Simulation summary

rhombohedral Sn3NO4F3 (No. 146) (under 2.5 GPa) was studied in HISS (remark: without LO-TO splitting), where its highest-frequency Γ mode without LO–TO splitting equals 1499 cm-1. Within LDA, tetragonal FePd3 (No. 139) (remark: without LO-TO splitting) is found to have a highest-frequency Γ mode without LO–TO splitting of 235 cm-1. tetragonal CuAuIn4 (No. 123) was studied in HSEsol (remark: without LO-TO splitting), where its highest-frequency Γ mode without LO–TO splitting equals 170 cm-1. cubic Zn2Si (No. 225) was studied in HISS (remark: without LO-TO splitting), where its highest-frequency Γ mode without LO–TO splitting equals 237 cm-1. cubic Nb3Pd (No. 223) was studied in PBEsol (remark: without LO-TO splitting), where its highest-frequency Γ mode without LO–TO splitting equals 243 cm-1. rhombohedral ZnIn4Sb4S (No. 160) was studied in r2SCAN (remark: without LO-TO splitting), where its highest-frequency Γ mode without LO–TO splitting equals 299 cm-1. Within r²SCAN+U, monoclinic Ca6Co3FeO12 (No. 5) (remark: without LO-TO splitting) is found to have a highest-frequency Γ mode without LO–TO splitting of 657 cm-1. Within r2SCAN, tetragonal InGa2P3 (No. 119) (+2.4% biaxial (001) strain at constant perpendicular cell length) (remark: without LO-TO splitting) is found to have a highest-frequency Γ mode without LO–TO splitting of 345 cm-1. rhombohedral Na3VO4·3H2O (No. 146) was studied in r2SCAN (remark: without LO-TO splitting), where its highest-frequency Γ mode without LO–TO splitting equals 3315 cm-1. monoclinic NiMnV4O12 (No. 5) was studied in r²SCAN+U (remark: without LO-TO splitting), where its highest-frequency Γ mode without LO–TO splitting equals 961 cm-1. Within N12, rock-salt PbSe (Fm-3m) (remark: without LO-TO splitting) is found to have a highest-frequency Γ mode without LO–TO splitting of 11 cm-1. In experiments on PbSe (Fm-3m), the zone-centre TO phonon is 5.5 meV (rock-salt). cubic Mg2NiAu (No. 225) was studied in PET-OMat-S (machine-learned potential) (remark: without LO-TO splitting), where its highest-frequency Γ mode without LO–TO splitting equals 283 cm-1. Within r2SCAN, tetragonal Y2CuO4 (No. 139) (remark: without LO-TO splitting) is found to have a highest-frequency Γ mode without LO–TO splitting of 596 cm-1. Within PET-OMAD-S (machine-learned potential), trigonal In2Al4P3Sb3 (No. 156) (in the unit cell of In2Ga4P3Sb3) (remark: without LO-TO splitting) is found to have a highest-frequency Γ mode without LO–TO splitting of 428 cm-1. Within r²SCAN+rVV10, rhombohedral Ba3P2S8 (No. 166) (remark: has imaginary modes; without LO-TO splitting) is found to have a highest-frequency Γ mode without LO–TO splitting of 571 cm-1. Within r2SCAN, cubic BaSrAuBi (No. 216) (remark: without LO-TO splitting) is found to have a highest-frequency Γ mode without LO–TO splitting of 99 cm-1. Within HSE06, La2NiP2 (I4/mmm) (+3% biaxial strain in the (100) plane, other dimensions held) (remark: without LO-TO splitting) is found to have a highest-frequency Γ mode without LO–TO splitting of 359 cm-1. orthorhombic SrYAgTeSe2 (No. 63) was studied in r²SCAN+rVV10 (remark: without LO-TO splitting), where its highest-frequency Γ mode without LO–TO splitting equals 193 cm-1. orthorhombic CaGd3Se4 (No. 65) was studied in r2SCAN (remark: not the ground state; without LO-TO splitting), where its highest-frequency Γ mode without LO–TO splitting equals 211 cm-1. Within HSE06, cubic CdHg3S4 (No. 215) (in the unit cell of MgHg3S4) (remark: without LO-TO splitting) is found to have a highest-frequency Γ mode without LO–TO splitting of 294 cm-1. orthorhombic ZrInSb2 (No. 38) was studied in MACE-MPA-0 (machine-learned potential) (remark: without LO-TO splitting), where its highest-frequency Γ mode without LO–TO splitting equals 157 cm-1. Within MACE-MPA-0 (machine-learned potential), orthorhombic Ca8N2P2TeSe (No. 38) (remark: without LO-TO splitting) is found to have a highest-frequency Γ mode without LO–TO splitting of 455 cm-1. Within SevenNet-0 (machine-learned potential), orthorhombic La2NiCuGe4 (No. 38) (remark: without LO-TO splitting) is found to have a highest-frequency Γ mode without LO–TO splitting of 238 cm-1. C38-type MnAlGe ((110) biaxial strain, ε = +1%) was studied in PBEsol (remark: without LO-TO splitting), where its highest-frequency Γ mode without LO–TO splitting equals 325 cm-1.